Computed values

Compound  Space group  Functional  Energy above hull [meV/atom]  Density [g/cm³]  lab value
Sr2CuF6  No. 32  r2SCAN+U  36  4.35  Sr2CuF6 (P-4b2): density = 4.36 g/cm³ (X-ray density, X-ray powder diffraction)